LiMg2Cr8GaC4 [Ama2] was studied in r²SCAN, where its unit cell volume equals 777.6 Å³ and its number of atoms in the cell equals 64.